Computed values

1. Pt2Ag3Au3 [Fmmm]: LDA conventional cell volume 508.6 Å³, number of atoms in the cell 32, volume per atom 15.89 Å³
2. AuCuSn2 [P-31m]: PBE+D3(BJ) conventional cell volume 253.3 Å³, number of atoms in the cell 12
3. Ca12Bi2PSb3O3 [Fmm2]: PBEsol conventional cell volume (84 atoms) 2059 Å³
4. Co2SbTe [P-6m2]: r²SCAN conventional cell volume 73.08 Å³, number of formula units Z 1
5. Li2AgSn [F-43m]: LDA conventional cell volume 261.2 Å³, number of atoms in the cell 16, volume per atom 16.33 Å³
6. Ta₃W₁₃ intermetallic [Amm2]: PBEsol conventional cell volume (32 atoms) 512.4 Å³, volume per atom 16.01 Å³
7. BaMgTi₂O₆ (barium magnesium titanium oxide) [R3m]: PBE conventional cell volume (hexagonal axes, 30 atoms) 387.0 Å³
8. BaHgS₂ (barium mercury sulfide) [Pmc2₁]: r2SCANh conventional cell volume 453.9 Å³, number of formula units Z 4